Calculated properties

Crystal & Symmetry & Case & Theory & Result \\
\hline
MgMnP$_{4}$O$_{12}$ & C2/c & - & r2SCAN+U & single-axis rms displacement u$_{rms}$ (Mg, 298 K) 0.083 Å; single-axis rms displacement u$_{rms}$ (Mn, 298 K) 0.083 Å; single-axis rms displacement u$_{rms}$ (P, 298 K) 0.077 Å; single-axis rms displacement u$_{rms}$ (O, 298 K) 0.105 Å \\
KAs$_{4}$O$_{6}$I & P6/mmm & mobile electrons & r2SCAN + spin-orbit coupling & thermoelectric power at 300 K and a carrier density of 1e+18 cm⁻³ -507 μV/K; thermoelectric power at 300 K and a carrier density of 1e+19 cm⁻³ -314 μV/K; thermoelectric power at 300 K and a carrier density of 1e+20 cm⁻³ -148 μV/K; thermoelectric power at 300 K and a carrier density of 1e+21 cm⁻³ -47 μV/K \\
Ni$_{3}$Rh$_{2}$Se$_{8}$ & C2/m & - & DFT-r2SCAN & minimum nickel–selenium bond distance d$_{min}$ 2.38 Å; minimum rhodium–selenium bond distance d$_{min}$ 2.39 Å \\
LiCuNpS$_{3}$ & Cmcm & - & DFT-r2SCAN & average Bader volume of Li 4.6 Å³; average Bader volume of Cu 12.8 Å³; average Bader volume of Np 18.7 Å³; average Bader volume of S 28.4 Å³ \\